First-principles data

compound & space group & case & functional & remark & result \\
\hline
strontium titanium niobium oxide (Sr$_4$Ti$_3$Nb$_2$O$_{15}$) & R$\bar{3}$m & - & HSE06 hybrid DFT & - & volume 12 Å³ per atom \\
antifluorite potassium chloroplatinate & - & missing chlorine atom (VCl) & r2SCAN+rVV10 with HSE06 band edges & - & emission width at 300 K (electron capture at charge +1) 0.49 eV \\
rubidium iodate & R3m & - & r2SCAN meta-GGA & - & elastic constant (C11) 51.9 GPa; elastic constant (C12) 17.0 GPa; elastic constant (C13) 16.5 GPa; elastic constant (C33) 37.1 GPa; elastic constant (C44) 18.3 GPa; elastic constant (C14) 0.4 GPa \\
Fm-3m ScS(100) on P42/mnm SnO2(100) & - & - & r2SCAN+rVV10 & this method failed a lab check: work of separation & work of separation 2.42 J/m² \\
Co$_2$Mn$_3$NiO$_{24}$P$_6$ & P1 & - & r2SCAN+U & - & elastic constant (C11) 214 GPa; elastic constant (C12) 90.4 GPa; elastic constant (C13) 86.9 GPa; elastic constant (C22) 214 GPa; elastic constant (C23) 79.7 GPa; elastic constant (C33) 218 GPa \\
KV2Br8 & C2/m & - & r2SCAN+U+rVV10 & - & quadrupole coupling size (V) 4.90 MHz; highest NQR line (V) 1.04 MHz \\
NaHgSe & C2/m & +2% uniaxial strain along [001], other dimensions held & HSE06 hybrid DFT & - & calculated smallest direct gap 2.003 eV; hole mass (harmonic mean over directions) 0.494 m_e \\
Mn2Au4Zn3 & C2/m & - & r2SCAN meta-GGA & - & sizes of spin moments (with spin-orbit coupling, Mn) 4.15 μB \\
HfZrZnAl intermetallic & I$\bar{4}$m2 & - & r2SCAN meta-GGA & - & mean Bader basin volume (Hf) 17.8 Å³; mean Bader basin volume (Zr) 16.9 Å³; mean Bader basin volume (Zn) 19.2 Å³; mean Bader basin volume (Al) 20.0 Å³ \\
Mn2InTaO6 & R3 & at 600 K & r2SCAN+U & - & frequency below which heat is carried in 100 nm grains (50%) 64 cm-1; frequency below which heat is carried in 100 nm grains (90%) 193 cm-1 \\
SrAgAu$_2$Al intermetallic & I$\bar{4}$m2 & - & r2SCAN meta-GGA & metallic, and in good metals electrons carry most of the heat & bulk over shear modulus 6.21; longitudinal sound speed 3.16 km/s; transverse sound speed 1.15 km/s; mean sound speed 1.31 km/s; Debye temperature 138 K; minimum lattice thermal conductivity 0.38 W/(m K) \\
Y$_3$Zr intermetallic & P$\bar{6}$m2 & - & r2SCAN meta-GGA & metallic, and in good metals electrons carry most of the heat & bulk over shear modulus 1.56; longitudinal sound speed 4.36 km/s; transverse sound speed 2.57 km/s; mean sound speed 2.84 km/s; Debye temperature 271 K; minimum lattice thermal conductivity 0.54 W/(m K) \\
NaZn(SO4)F & C2/c & electrons & r2SCAN+SOC & - & Seebeck coefficient at 300 K (doping 1e+18 per cm³) -407 μV/K; Seebeck coefficient at 300 K (doping 1e+19 per cm³) -216 μV/K; Seebeck coefficient at 300 K (doping 1e+20 per cm³) -70 μV/K \\
BaYAuTe2Se & Cmcm & - & r2SCAN+rVV10 & - & field gradient Vzz (Ba) 0.53 ×10²¹ V/m²; field gradient's asymmetry (Ba) 0.31; quadrupole coupling size (Ba) 3.00 MHz; highest NQR line (Ba) 1.53 MHz; field gradient Vzz (Y) -1.89 ×10²¹ V/m²; field gradient's asymmetry (Y) 0.86 \\
indium(III) antimonide & - & (110) slab, about 8 Å thick, with As for the outermost Sb & HISS & - & calculated band gap 0.0 eV \\
silver mercury chloride (AgHg$_3$Cl$_8$) & P$\bar{1}$ & - & HSE06 hybrid DFT & - & sizes of the largest moments within atomic spheres (Ag) 0.41 μB; sizes of the largest moments within atomic spheres (Cl) 0.12 μB \\
(101) α-ThSi2-type calcium disilicide surface & - & Ca termination above Si & r2SCAN meta-GGA & - & tensile surface stress averaged over directions 0.4 N/m \\
NaAgZnF4 & Imma & F vacancy, site 8i at 0.23 0.25 0.04, in the growth that favours it most & r2SCAN with HSE06 band edges & - & formation energy with Fermi level at valence band top (charge +1) -0.26 eV; formation energy with Fermi level at valence band top (charge 0) 2.85 eV; formation energy with Fermi level at valence band top (charge -1) 5.42 eV \\
olivine-type Mg$_2$S$_4$Si & - & lithium replacing magnesium (LiMg), site 4c at 0.23 0.25 0.49 & r2SCAN with HSE06 band edges & - & unpaired electrons (charge +1) 0.00; unpaired electrons (charge 0) 1; unpaired electrons (charge -1) 0.00 \\
GeO$_6$Zr$_2$ & I4$_1$/a & - & r2SCAN meta-GGA & - & formation energy -3.1 eV per atom \\
Nd2Pt2O7 & Fd-3m & holes & HSE06 hybrid DFT & - & Seebeck coefficient at 900 K (doping 1e+18 per cm³) 804 μV/K; Seebeck coefficient at 900 K (doping 1e+19 per cm³) 606 μV/K; Seebeck coefficient at 900 K (doping 1e+20 per cm³) 408 μV/K; Seebeck coefficient at 900 K (doping 1e+21 per cm³) 210 μV/K \\
Mg$_4$S$_6$Si & Cc & - & r2SCAN meta-GGA & - & formation energy -1.4 eV per atom \\
BiO$_8$P$_2$Y & I$\bar{4}$m2 & - & r2SCAN meta-GGA & signs depend on the cell's orientation & ions' part of the Pockels coefficient (r13) 2.65 pm/V; ions' part of the Pockels coefficient (r51) 0.15 pm/V \\
MnFeAl$_4$ intermetallic & P4/mmm & - & r2SCAN meta-GGA & - & bulk modulus 116 GPa \\